Simulation summary

r²SCAN predicts that PrB2O4Cl (#2) (at T = 600 K) has a median speed of heat-carrying phonons along the highest-κ direction of 4.3 km/s and a median lifetime of the phonons responsible for heat conduction along the easiest heat-flow direction of 0.41 ps.
r²SCAN+rVV10 gives AlSe (P63mc) (at 300 K) a median group velocity v_g of the heat carriers in the most thermally resistive direction of 1.4 km/s and a median relaxation time τ of the heat carriers in the most thermally resistive direction of 66 ps.
r²SCAN+rVV10 predicts that ScPSe2S2 (P-1) (at 600 K) has a median speed of heat-carrying phonons along the highest-κ direction of 1.9 km/s and a median lifetime of the phonons responsible for heat conduction along the easiest heat-flow direction of 5.7 ps.
r²SCAN+rVV10 predicts that 6H-cadmium diiodide (#164) (at T = 300 K) has a median group velocity v_g of the heat carriers in the most thermally resistive direction of 1.0 km/s and a median relaxation time τ of the heat carriers in the most thermally resistive direction of 30 ps.
r²SCAN predicts that 211 MAX phase Ta2AlC (at T = 600 K) has a median speed of heat-carrying phonons along the highest-κ direction of 1.9 km/s and a median lifetime of the phonons responsible for heat conduction along the easiest heat-flow direction of 19 ps.
r²SCAN+rVV10 predicts that α-diarsenic tritelluride (#12) (at T = 300 K) has a median group velocity v_g of the heat carriers in the most thermally resistive direction of 1.0 km/s and a median relaxation time τ of the heat carriers in the most thermally resistive direction of 23 ps.
r²SCAN+rVV10 gives BaSb2O4 (#12) (at T = 300 K) a median speed of heat-carrying phonons along the highest-κ direction of 1.9 km/s and a median lifetime of the phonons responsible for heat conduction along the easiest heat-flow direction of 5.8 ps.
r²SCAN predicts that aluminium antimonate (#65) (at T = 600 K) has a median group velocity v_g of the heat carriers in the most thermally resistive direction of 3.2 km/s and a median relaxation time τ of the heat carriers in the most thermally resistive direction of 5.9 ps.
r²SCAN predicts that RbGa3(SeO3)2F6 (#186) (at T = 300 K) has a median group velocity v_g of the heat carriers in the most thermally resistive direction of 1.8 km/s and a median relaxation time τ of the heat carriers in the most thermally resistive direction of 16 ps.
r²SCAN+rVV10 gives MgGa2Se2S2 (#166) (at T = 300 K) a median group velocity v_g of the heat carriers in the most thermally resistive direction of 1.7 km/s and a median relaxation time τ of the heat carriers in the most thermally resistive direction of 100 ps.
r²SCAN gives Na3IrO4 (Cmmm) (at 300 K) a median group velocity v_g of the heat carriers in the most thermally resistive direction of 2.0 km/s and a median relaxation time τ of the heat carriers in the most thermally resistive direction of 8.4 ps.
r²SCAN predicts that cesium metazirconate (#63) (at T = 300 K) has a median group velocity v_g of the heat carriers in the most thermally resistive direction of 1.3 km/s and a median relaxation time τ of the heat carriers in the most thermally resistive direction of 3.6 ps.